Calculated properties

According to DFT-r2SCAN, MgVB4 (Immm) has a nearest neighbours (B–B) of 1.72 Å, a nearest neighbours (V–B) of 2.38 Å and a nearest neighbours (Mg–B) of 2.40 Å.

According to DFT-r2SCAN, LaNi3Ga2 (P6/mmm) has a nearest neighbours (Ni–Ga) of 2.45 Å, a nearest neighbours (Ni–Ni) of 2.53 Å, a nearest neighbours (La–Ni) of 2.80 Å and a nearest neighbours (La–Ga) of 3.10 Å.

At the DFT-r2SCAN level, CaYPt2Ga4 (Amm2) shows a nearest neighbours (Pt–Ga) of 2.61 Å, a nearest neighbours (Ga–Ga) of 2.62 Å, a nearest neighbours (Ca–Pt) of 2.92 Å and a nearest neighbours (Y–Pt) of 2.93 Å.

At the DFT-r2SCAN level, ZrCuGe2 (P4/nmm) shows a nearest neighbours (Cu–Ge) of 2.46 Å, a nearest neighbours (Ge–Ge) of 2.68 Å and a nearest neighbours (Zr–Ge) of 2.81 Å.

According to DFT-r2SCAN, YCo9Zn2 (P4/mbm) has a nearest neighbours (Co–Co) of 2.27 Å, a nearest neighbours (Co–Zn) of 2.56 Å and a nearest neighbours (Y–Co) of 2.98 Å.

According to DFT-r2SCAN, Ca2Ni2Si (Fdd2) has a nearest neighbours (Ni–Si) of 2.30 Å and a nearest neighbours (Ca–Ni) of 2.83 Å.

According to DFT-r2SCAN, Ni2Pt8Au (C2/m) has a nearest neighbours (Ni–Pt) of 2.61 Å and a nearest neighbours (Pt–Au) of 2.78 Å.

At the r2SCAN+rVV10 level, C9H17B10NO (P-1) shows a nearest neighbours (H–N) of 1.01 Å, a nearest neighbours (C–H) of 1.08 Å, a nearest neighbours (H–B) of 1.18 Å, a nearest neighbours (C–O) of 1.22 Å and a nearest neighbours (C–C) of 1.39 Å.

According to DFT-r2SCAN, Sr2Pt3Al4Si (P-4m2) has a nearest neighbours (Pt–Al) of 2.54 Å, a nearest neighbours (Al–Si) of 2.57 Å and a nearest neighbours (Sr–Al) of 3.29 Å.

According to DFT-r2SCAN, orthorhombic yttrium fluoride has a nearest neighbours (Y–F) of 2.29 Å.

At the DFT-r2SCAN level, SrIrGa (P4/nmm) shows a nearest neighbours (Ir–Ga) of 2.52 Å and a nearest neighbours (Sr–Ir) of 3.16 Å.

At the r2SCAN+U level, NiFeSnO4 (Imma) shows a nearest neighbours (Fe–O) of 1.98 Å, a nearest neighbours (Sn–O) of 2.04 Å and a nearest neighbours (Ni–O) of 2.08 Å.